DFT results

Ti6GaAl (P-6m2) was studied in r2SCAN, where its Ti 3d contribution to N(E_F) in states per eV per Ti atom equals 0.45, its Ga 4s contribution to N(E_F) in states per eV per Ga atom equals 0.011, its Ga 4p contribution to N(E_F) in states per eV per Ga atom equals 0.064 and its Al 3p contribution to N(E_F) in states per eV per Al atom equals 0.085.
Within r2SCAN, intermetallic CaSc3Pd8 (R3m) is found to have a Ca 3d contribution to N(E_F) in states per eV per Ca atom of 0.21, a Sc 3d contribution to N(E_F) in states per eV per Sc atom of 0.67 and a Pd 4d contribution to N(E_F) in states per eV per Pd atom of 0.29.
Within r2SCAN, La10Ge3P3 (P-62m) is found to have a La 5d contribution to N(E_F) in states per eV per La atom of 1.23, a La 4f contribution to N(E_F) in states per eV per La atom of 0.11, a Ge 4s contribution to N(E_F) in states per eV per Ge atom of 0.015, a Ge 4p contribution to N(E_F) in states per eV per Ge atom of 0.26 and a P 3p contribution to N(E_F) in states per eV per P atom of 0.091.
Ba2Mg6Ga3 (P-62m) was studied in r2SCAN, where its Ba 5d contribution to N(E_F) in states per eV per Ba atom equals 0.83, its Ga 4s contribution to N(E_F) in states per eV per Ga atom equals 0.022 and its Ga 4p contribution to N(E_F) in states per eV per Ga atom equals 1.23.
Within r2SCAN, intermetallic TaCr3Pt12 (P4/mmm) is found to have a Ta 5d contribution to N(E_F) in states per eV per Ta atom of 0.29, a Cr 3d contribution to N(E_F) in states per eV per Cr atom of 1.52 and a Pt 5d contribution to N(E_F) in states per eV per Pt atom of 0.92.
Within r2SCAN, intermetallic YPd2 (P6/mmm) is found to have an Y 4d contribution to N(E_F) in states per eV per Y atom of 0.44 and a Pd 4d contribution to N(E_F) in states per eV per Pd atom of 0.31.
CaLaMgAg (F-43m) was studied in r2SCAN, where its Ca 3d contribution to N(E_F) in states per eV per Ca atom equals 0.34, its La 5d contribution to N(E_F) in states per eV per La atom equals 1.20, its La 4f contribution to N(E_F) in states per eV per La atom equals 0.11 and its Ag 4d contribution to N(E_F) in states per eV per Ag atom equals 0.044.
the strontium yttrium sulfide SrYS2 (R-3m) was studied in r2SCAN, where its Sr 4d contribution to N(E_F) in states per eV per Sr atom equals 0.34, its Y 4d contribution to N(E_F) in states per eV per Y atom equals 0.86 and its S 3p contribution to N(E_F) in states per eV per S atom equals 0.058.
Within r2SCAN, NbLaPO (P4/nmm) is found to have a La 5d contribution to N(E_F) in states per eV per La atom of 0.12, a La 4f contribution to N(E_F) in states per eV per La atom of 0.043, a Nb 4d contribution to N(E_F) in states per eV per Nb atom of 1.20, a P 3p contribution to N(E_F) in states per eV per P atom of 0.36 and an O 2p contribution to N(E_F) in states per eV per O atom of 0.028.
intermetallic MnNi4Pt4 (I4/mmm) was studied in r2SCAN, where its Mn 3d contribution to N(E_F) in states per eV per Mn atom equals 0.32, its Ni 3d contribution to N(E_F) in states per eV per Ni atom equals 0.91 and its Pt 5d contribution to N(E_F) in states per eV per Pt atom equals 0.45.
Within r2SCAN, intermetallic BaMgPdGa (R3m) is found to have a Ba 5d contribution to N(E_F) in states per eV per Ba atom of 1.09, a Pd 4d contribution to N(E_F) in states per eV per Pd atom of 0.28, a Ga 4s contribution to N(E_F) in states per eV per Ga atom of 0.065 and a Ga 4p contribution to N(E_F) in states per eV per Ga atom of 0.95.
the silver titanium sulfide AgTi2S4 (Fd-3m) was studied in r2SCAN, where its Ag 4d contribution to N(E_F) in states per eV per Ag atom equals 0.023, its Ti 3d contribution to N(E_F) in states per eV per Ti atom equals 1.10 and its S 3p contribution to N(E_F) in states per eV per S atom equals 0.070.